Calculated properties

With r²SCAN + spin-orbit coupling, we obtain for C₁₁H₁₃NO (P2₁) a valence spin splitting of 0.00 meV and a conduction spin splitting of 0.00 meV. Calculations on Al₁₂O₁₉Pb (P6₃/mmc) with r²SCAN + spin-orbit coupling yield a valence spin splitting of 0.00 meV, a valence spin splitting coefficient α of 0.00 eV Å, a conduction spin splitting of 0.00 meV and a conduction spin splitting coefficient α of 0.00 eV Å. With r²SCAN + spin-orbit coupling, we obtain for CaAl2SiO6 (P2/c) a valence spin splitting of 0.00 meV, a valence spin splitting coefficient α of 0.00 eV Å, a conduction spin splitting of 0.00 meV and a conduction spin splitting coefficient α of 0.00 eV Å. Calculations on F₂O₃Rb₈ (C2/m) with r²SCAN + spin-orbit coupling yield a valence spin splitting of 0.00 meV, a valence spin splitting coefficient α of 0.00 eV Å, a conduction spin splitting of 0.00 meV and a conduction spin splitting coefficient α of 0.00 eV Å. Calculations on Br₆MgRb₄ (R-3c) with r²SCAN + spin-orbit coupling yield a valence spin splitting of 0.00 meV, a valence spin splitting coefficient α of 0.00 eV Å, a conduction spin splitting of 0.00 meV and a conduction spin splitting coefficient α of 0.00 eV Å. With r²SCAN + spin-orbit coupling, we obtain for B₃Cd₅FO₉ (Cm) a valence spin splitting of 3 meV and a conduction spin splitting of 0.00 meV. With r²SCAN + spin-orbit coupling, we obtain for BF₂KO (P2₁/c) a valence spin splitting of 0.00 meV, a valence spin splitting coefficient α of 0.00 eV Å, a conduction spin splitting of 0.00 meV and a conduction spin splitting coefficient α of 0.00 eV Å. With r²SCAN + spin-orbit coupling, we obtain for Li₁₀O₉Zn₄ (P4₂/nmc) a valence spin splitting of 0.00 meV, a valence spin splitting coefficient α of 0.00 eV Å, a conduction spin splitting of 0.00 meV and a conduction spin splitting coefficient α of 0.00 eV Å.